YAgSe2 (P-3m1) was studied in HSE06, where its calculated lowest direct bandgap equals 2.186 eV.
Within DD-RSH-CAM, NaAlO2 (P63/mmc) (on the lattice of AgAlO2) is found to have a calculated lowest direct bandgap of 4.772 eV.
Within PBEsol, Rb2GaScO4 (P2/m) (on the lattice of K2GaScO4) is found to have a calculated lowest direct bandgap of 3.249 eV.
Within HSE06, zircon-type BiVO4 (+4.5% uniaxial strain along [001]) is found to have a calculated lowest direct bandgap of 3.655 eV.
Within rev-vdW-DF2, HfGeO4 (Cmmm) is found to have a calculated lowest direct bandgap of 1.533 eV.
Within GW (G0W0@r2SCAN), Sc2AlN3 (I4/mmm) (+0.75% uniaxial strain along [001]) is found to have a calculated lowest direct bandgap of 1.566 eV.
Within GW (G0W0@PBE), Ca4AsSbO (I4mm) (+1.6% biaxial strain in the (100) plane) is found to have a calculated lowest direct bandgap of 2.405 eV.
AlB2N2P (I-4m2) (at 5 GPa) was studied in HSE06, where its calculated lowest direct bandgap equals 2.307 eV.